rhombohedral Ca1 La2 Ni3 Pt6 (R$\bar{3}$m, rhombohedral) by DFT-r2SCAN → heat of formation -0.78 eV/atom
monoclinic Cu1 H4 O6 P2 (P2$_{1}$/c, monoclinic) by DFT-r2SCAN → heat of formation -1.39 eV/atom
monoclinic Ga1 In3 P2 Sb2 (Cm, monoclinic) by DFT-HSE06 → heat of formation -0.26 eV/atom
cubic In4 Sc1 Y3 (Im$\bar{3}$m, cubic) by DFT-r2SCAN → heat of formation -0.58 eV/atom
rhombohedral Hf2 N1 Zn1 (R$\bar{3}$m, rhombohedral) by DFT-r2SCAN → heat of formation -1.05 eV/atom
monoclinic Ag1 Al1 Cu1 (P2$_{1}$/m, monoclinic) by DFT-r2SCAN → heat of formation -0.08 eV/atom
hexagonal Cd1 Li1 P1 (P6$_{3}$mc, hexagonal) by optPBE-vdW → heat of formation -0.43 eV/atom
hexagonal Au1 Bi1 Sr1 (P6$_{3}$mc, hexagonal) by SevenNet-0 (machine-learned potential) (remark: doubtful) → heat of formation -0.74 eV/atom